First-principles data

CdAlCl4 (space group P-1) by r2SCAN+rVV10 -> layer thickness z<sub>max</sub> − z<sub>min</sub> from atomic coordinates 5.93 angstrom, layer-to-layer distance in the crystal 9.01 angstrom, closest interlayer contact distance 3.70 angstrom
HfZrO<sub>4</sub> (space group #7), V<sub>Zr</sub>, ordered alloy structure by HSE06 (remark: v_Zr can rearrange into a lower defect) -> trap level E<sub>t</sub> − E<sub>v</sub> (2-/4-) 1.93 eV, trap depth E<sub>c</sub> − E<sub>t</sub> (2-/4-) 3.65 eV
LuCoGa<sub>5</sub> (space group #123), +0.8% uniaxial deformation along [110] by MACE-MPA-0 (machine-learned potential) -> mean atomic volume 17 Å^3/atom
epsilon-Fe<sub>3</sub>C by r2SCAN with spin–orbit coupling -> magneto-crystalline anisotropy energy density K<sub>MCA</sub> 1.26 MJ/m³, magnetocrystalline energy 0.11 meV per magnetic atom, μ₀H_K 1.6 T, magnetic hardness parameter κ 0.63, theoretical limit of the magnetic energy product (BH)_max 793 kJ/m³, μ₀M_spin 2.00 T [measured: Fe3C (Pnma): saturation magnetisation 1.5 T; Fe3C (cementite, Pnma): magnetic anisotropy constant 0.334 MJ/m³ (single crystal, 5 K, magnetocrystalline anisotropy energy, easy axis c, hard axis a)]